monoclinic indium orthotantalate | G₀W₀@r²SCAN | calculated smallest vertical QP gap minus fundamental QP gap (G₀W₀ without e–h interaction) 0.21 eV